DFT results

[HSE06 + spin-orbit coupling] Rb2B12H12 [Fm-3], electrons: thermopower at 600 K for a doping level of 1e+18 cm⁻³ = -512 uV/K, thermopower at 600 K for a doping level of 1e+19 cm⁻³ = -316 uV/K, thermopower at 600 K for a doping level of 1e+20 cm⁻³ = -138 uV/K
[HSE06 + spin-orbit coupling] SrP3 [C2/m], p-type conduction: maximum power factor per unit relaxation time (PF/τ) at 300 K = 14 ×10¹⁰ W/(m K² s), maximum power factor per unit relaxation time (PF/τ) at 600 K = 26 ×10¹⁰ W/(m K² s), maximum power factor per unit relaxation time (PF/τ) at 900 K = 33 ×10¹⁰ W/(m K² s)